Compound; Space group; Case; Theory; Remark; Result
SbTe; P-3m1, trigonal; -; r2SCAN with spin–orbit coupling; The undoped crystal's own electrons and holes change the coefficient by 10 μV/K or more up to 10¹⁹ per cm³ at 300 K, up to 10²⁰ at 600 K and up to 10²⁰ at 900 K, and the second set's often at heavier doping and lower temperature too. Those values hang on the overlap, and on giving electrons and holes the same relaxation time. r2SCAN can close a real gap. HSE06 gives these bands no gap; "intrinsic carrier concentration n_i at room temperature 1.8e+19 cm⁻³; intrinsic carrier concentration n_i at T = 600 K 3.6e+19 cm⁻³; intrinsic carrier concentration n_i at T = 900 K 6.8e+19 cm⁻³"
MgGaAs; C2, monoclinic; -; LDA; doubtful: it includes the strain energy of another functional's geometry; formation enthalpy -0.3 eV per atom
V12FeGe3; Pmmm, orthorhombic; -; r²SCAN; 52% if the elements aren't told apart; fractional area of the dominant set of symmetry-equivalent faces on the Wulff polyhedron 17 %
Re4Ir5B; P-6m2, hexagonal; -; r²SCAN; -; computed VBM–CBM gap 0.0 eV
Ag2HgSiTe2Se2; C2; (100) surface, ending in Ag over Te, from the bulk band edges; r2SCAN+rVV10; -; E_vac − E_VBM 5.0 eV
LiCu2Si; Fm-3m, cubic; wavelength: 633, thickness: 10; PBEsol, for the best-conducting or the mean polarisation; -; lowest plasmon energy for the most conductive or the average polarisation 1.98 eV
Ge4Sb2S7; R-3m, rhombohedral; under uniaxial strain of -3% in the [1-100] direction, other dimensions fixed; r2SCAN+rVV10; -; "average nearest-neighbour interatomic distance 2.625 angstrom; smallest first-neighbour distance of germanium 2.626 angstrom; distance from Ge to its farthest first-shell neighbor 2.696 angstrom"
Li2CuPuCl8; P-1, triclinic; -; r2SCAN+U+rVV10; -; "per-atom electron population of the occupied Cu(3d) states 9.3; centroid of the occupied Cu 3d PDOS (E_VBM = 0) -3.34 eV; per-atom electron population of the occupied Pu(6d) states 2.2; per-atom electron population of the occupied Pu(5f) states 4.9; centroid of the occupied Pu 5f PDOS (E_VBM = 0) -1.08 eV; per-atom electron population of the occupied Cl(3p) states 5.4"
Cu2SiTe3; Cc, monoclinic; -; r2SCAN+rVV10; -; "mean vibrational wavenumber of the Cu sublattice 132 1/cm; mean vibrational wavenumber of the Si sublattice 300 1/cm; mean vibrational wavenumber of the Te sublattice 119 1/cm"
AgMn2InTe4; I-42m, tetragonal; -; r2SCAN+rVV10 and PBEsol+U; -; "single-crystal elastic constant C11 54.2 GPa; single-crystal elastic constant C12 38.3 GPa; single-crystal elastic constant C13 38.2 GPa; single-crystal elastic constant C33 52.4 GPa; single-crystal elastic constant C44 17.2 GPa; single-crystal elastic constant C66 17.2 GPa"
HZO (HfZrO4); Pc, monoclinic; missing Hf atom (v_Hf), ordered alloy; PBE0; v_Hf can rearrange into a lower defect; ε(-2/-4) − E_v 2.30 eV
Cs3ZnH5; I4/mcm, tetragonal; interstitial Zn (Zn_i); r2SCAN with HSE06 band edges; further charges may be stable; "ε(+2/0) − E_v 2.13 eV; E_c − ε(+2/0) 1.58 eV; ε(0/-1) − E_v 3.24 eV; E_c − ε(0/-1) 0.47 eV"
aluminum monotelluride (AlTe); P6_3/mmc, hexagonal; hole-type charge carriers; HSE06 with spin–orbit coupling; -; "900 K Seebeck coefficient when doped to 1e+18 carriers per cubic centimeter 552 μV/K; 900 K Seebeck coefficient when doped to 1e+19 carriers per cubic centimeter 355 μV/K; 900 K Seebeck coefficient when doped to 1e+20 carriers per cubic centimeter 166 μV/K"
ZrTiZnAl; P4mm, tetragonal; -; r²SCAN; -; "partial DOS of Zr 4d states at E_F per eV and Zr atom 1.02; partial DOS of Ti 3d states at E_F per eV and Ti atom 0.84; partial DOS of Zn 3d states at E_F per eV and Zn atom 0.015; partial DOS of Al 3p states at E_F per eV and Al atom 0.15"
CsTmZnTe3; Cmcm; Zn vacancy, in the growth that favours it most; r2SCAN+rVV10 with HSE06 band edges; further charges may be stable; "defect formation energy of the +2 charge state for E_F at the valence band edge 1.70 eV; defect formation energy of the -1 charge state for E_F at the valence band edge 1.48 eV; defect formation energy of the -2 charge state for E_F at the valence band edge 2.15 eV"
Sc4Zn3Si; R-3m, rhombohedral; -; optPBE-vdW; -; DOS within ~0.2 eV of E_F 0.721 states/eV per atom
HgP2; Pna21; -; r2SCAN with spin–orbit coupling; -; "undoped conductivity σ along lattice vector a divided by scattering time τ at 900 K 0.0017 ×10¹⁸ per Ω m s; undoped electrical conductivity over relaxation time along the b axis at 900 K 0.0017 ×10¹⁸ per Ω m s; intrinsic c-axis conductivity per unit relaxation time (σ_c/τ) at T = 900 K 0.0020 ×10¹⁸ per Ω m s"
SrLaBi2S6; P2_1/c, monoclinic; -; r2SCAN+rVV10; -; "hole mass 32° off [10−1] 0.52 m_e; hole mass 29° off [101] 1.8 m_e; hole mass along the b-axis 11 m_e"
Tl3UGe2Te6; C2/m; -; r2SCAN+rVV10; -; separation of the two highest valence bands in the VBM spin channel 0.12 eV
Cu4SiP; R-3m; -; r²SCAN; -; electron-phonon resistivity at 300 K 7 uOhm cm
lead manganite (PbMnO3); C2/c, monoclinic; -; r2SCAN+U; -; "effective electron mass in the b direction 5.6 m_e; electron effective mass at 7° from the c axis 5.7 m_e; electron eff. mass (7° off the (100) normal) 9.9 m_e"
ScSnTe; P4/nmm; (101) surface, 11.1 Å film; r2SCAN+SOC; doubtful; DOS within ~0.2 eV of E_F 0.368 states/eV per atom
CsRbTeF6; P3, trigonal; biaxially strained by +0.5% in the (0001) plane; r2SCAN+SOC; -; atomic volume 19 Å³ per atom
Mg8CuIn2; Immm, orthorhombic; -; r²SCAN; -; "interband ε_2 at 0.5 eV 64; interband ε_2 at 0.75 eV 39; interband ε_2 at 1 eV 32; interband ε_2 at 1.25 eV 56; interband ε_2 at 1.5 eV 50; interband ε_2 at 2 eV 30"